DFT results

rev-vdW-DF2 gives WMo3Te8 (Imm2) a volume of the unit cell (24 atoms) of 609.0 Å³.

r2SCAN gives wurtzite mercury telluride (P6_3mc, no. 186) a volume of the unit cell (4 atoms) of 142.5 Å³.

revPBE gives CZTS (I-4, no. 82) a volume of the unit cell of 342.8 Å³ and a number of formula units Z of 2.

r2SCAN predicts that Pr2ZrSe5 (Pnma) has a volume of the unit cell (32 atoms) of 799.7 Å³.